DFT results

AlTi3N4 (aluminum titanium nitride) (Pm-3m, no. 221) was studied in DFT-r2SCAN, where its unit cell volume (8 atoms) equals 74.16 Å³. Nb3WCo2Ge3 (niobium tungsten cobalt germanide) (Amm2, no. 38) was studied in DFT-r2SCAN (remark: doubtful), where its conventional cell volume (18 atoms) equals 266.1 Å³. cubic ZrO2 (Fm-3m) was studied in DFT-r2SCAN, where its unit cell volume equals 132.0 Å³ and its number of atoms in the cell equals 12. the Mn-In-Al compound Mn2InAl (P4/mmm, no. 123) was studied in DFT-r2SCAN (remark: doubtful), where its volume of the conventional unit cell equals 64.61 Å³, its number of atoms in the cell equals 4 and its volume per atom equals 16.15 Å³.